Computed values

Ba3Zn5Sc2O11 (space group F-43m, No. 216) by r2SCAN -> distance to the convex hull 0.0 meV per atom, cohesive energy 5.05 eV atom⁻¹, mass per unit volume 5.72 g cm⁻³
K3ICl2 (space group P-3m1, No. 164) by r²SCAN+rVV10 -> distance to the convex hull 15 meV per atom, cohesive energy 3.21 eV atom⁻¹, mass per unit volume 2.55 g cm⁻³, DFT+SOC formation energy -2.069 eV atom⁻¹
NaTlFe2Cl8 (space group C2/m) by r²SCAN+U+rVV10 -> distance to the convex hull 25 meV per atom, mass per unit volume 3.03 g cm⁻³, DFT+SOC formation energy -1.215 eV atom⁻¹
K3PaO4 (space group P2/c) by r2SCAN -> distance to the convex hull 0.0 meV per atom, cohesive energy 5.23 eV atom⁻¹, mass per unit volume 4.69 g cm⁻³, DFT+SOC formation energy -2.704 eV atom⁻¹
MgGe3Br8 (space group R-3m, No. 166) by r²SCAN+rVV10 -> distance to the convex hull 16 meV per atom, cohesive energy 2.99 eV atom⁻¹, mass per unit volume 4.25 g cm⁻³
Zn2HfO4 (space group C2/m, No. 12) by r2SCAN -> distance to the convex hull 68 meV per atom, cohesive energy 5.45 eV atom⁻¹, mass per unit volume 6.96 g cm⁻³, DFT+SOC formation energy -2.494 eV atom⁻¹
RbBeMnS3 (space group Cmcm, No. 63) by r2SCAN -> distance to the convex hull 23 meV per atom, cohesive energy 3.95 eV atom⁻¹, mass per unit volume 3.18 g cm⁻³
Ba2La2Cu2Ti2O11 (space group P4/mmm, No. 123) by r²SCAN+U -> distance to the convex hull 0.0 meV per atom, mass per unit volume 6.42 g cm⁻³
SrAlSiN3 (space group P21) by r2SCAN -> distance to the convex hull 6 meV per atom, cohesive energy 5.54 eV atom⁻¹, mass per unit volume 4.18 g cm⁻³ [observed: SrAlSiN3 (orthorhombic, Cmc21): density = 4.145 g/cm³ (calculated from X-ray cell)]
C15H16ClNO2S (space group P-1, No. 2) by r²SCAN+rVV10 -> distance to the convex hull 207 meV per atom, cohesive energy 4.82 eV atom⁻¹, mass per unit volume 1.53 g cm⁻³
α-AgSbS2 (space group C2/c, No. 15) by r2SCAN -> distance to the convex hull 0.0 meV per atom, cohesive energy 3.09 eV atom⁻¹, mass per unit volume 5.02 g cm⁻³, DFT+SOC formation energy -0.257 eV atom⁻¹ [observed: density = 5.2 g/cm³ (miargyrite); AgSbS2 (phase not stated): formation enthalpy = -103 kJ/mol (298 K, EMF)]
Nd3TaO7 (space group Cmcm, No. 63) by r2SCAN (remark: 4f levels left out) -> distance to the convex hull 7 meV per atom, mass per unit volume 7.63 g cm⁻³, DFT+SOC formation energy -3.567 eV atom⁻¹
K4CdZnGe2 (space group C2/m, No. 12) by r2SCAN -> distance to the convex hull 2 meV per atom, cohesive energy 1.92 eV atom⁻¹, mass per unit volume 3.08 g cm⁻³
PbMnF4 (space group C2/c) by r²SCAN+U -> distance to the convex hull 7 meV per atom, mass per unit volume 6.41 g cm⁻³, DFT+SOC formation energy -2.693 eV atom⁻¹
Sr2YSbO6 (space group Fm-3m, No. 225) by r2SCAN -> distance to the convex hull 48 meV per atom, cohesive energy 5.63 eV atom⁻¹, mass per unit volume 5.58 g cm⁻³, DFT+SOC formation energy -2.892 eV atom⁻¹
ThO2 (space group Pnma, No. 62) by r2SCAN -> distance to the convex hull 134 meV per atom, cohesive energy 7.93 eV atom⁻¹, mass per unit volume 10.65 g cm⁻³, DFT+SOC formation energy -4.060 eV atom⁻¹ [observed: ThO2 (Fm-3m): cohesive energy = 8.022 eV per atom (heats of formation), density = 9.87 g/cm³ (288 K); ThO2 (fluorite, Fm-3m): formation enthalpy = -1226.4 kJ/mol (298 K, combustion calorimetry)]